Simulation summary

compound; space group; theory; cell volume V [Å³]; number of formula units Z
Ba2Pd5Bi3; #72; r2SCAN+rVV10; 986.8; 4